crystal & symmetry & method & result \\
\hline
thortveitite-type In₂Si₂O₇ & - & MACE-MPA-0 (machine-learned potential) & volume of the conventional unit cell 273.7 Å³; number of formula units Z 2; volume per atom 12.44 Å³ \\
AgInCr₄Se₈ & F4̄3m, cubic & r2SCAN meta-GGA & unit cell volume 1253 Å³; number of formula units Z 4; volume per atom 22.37 Å³ \\